crystal & symmetry & method & remark & result \\
\hline
hexagonal Pb3La2Ca3 & P63/mcm, no. 193 & r²SCAN & - & mass density 6.04 g cm⁻³; energy relative to competing phases 26 meV atom⁻¹; cohesive energy Ec 3.57 eV/atom; N(EF) 0.15 per eV per atom \\
glassy (SiO2)0.474(ZnO)0.305(TiO2)0.168(Al2O3)0.053 & - & r2SCAN+rVV10 & a learned potential made the glass & ρ 3.298 g cm⁻³; elastic modulus 81.914 GPa; mean coordination of the cations 4.276; mean nearest-neighbour bond distance 1.797 Å; formation energy per atom -2.734 eV/atom \\
glassy (SiO2)0.439(Al2O3)0.156(MgO)0.289(ZrO2)0.116 & - & r2SCAN+rVV10 & a learned potential made the glass & ρ 3.114 g cm⁻³; elastic modulus 107.335 GPa; mean coordination of the cations 4.538; mean nearest-neighbour bond distance 1.847 Å; formation energy per atom -3.111 eV/atom \\
glassy Ga17Ge6Sb27Te50 (at.%) & - & r2SCAN+rVV10 & a learned potential made the glass & ρ 5.66 g cm⁻³ \\
orthorhombic KNiPO4·H2O & Pmn21, no. 31 & r2SCAN+U & - & mass density 3.26 g cm⁻³ \\
Sr2GeO3 & P-1 & r²SCAN & - & mass density 4.50 g cm⁻³; energy relative to competing phases 205 meV atom⁻¹; cohesive energy Ec 5.05 eV/atom \\
hexagonal Sn2Ti6Si & P-62m, no. 189 & r²SCAN & - & mass density 5.70 g cm⁻³; energy relative to competing phases 3 meV atom⁻¹; cohesive energy Ec 4.85 eV/atom; N(EF) 0.50 per eV per atom \\
monoclinic Sc5Te6 & C2/m, no. 12 & r2SCAN+rVV10 & - & mass density 5.57 g cm⁻³; energy relative to competing phases 29 meV atom⁻¹; cohesive energy Ec 4.70 eV/atom; N(EF) 0.58 per eV per atom \\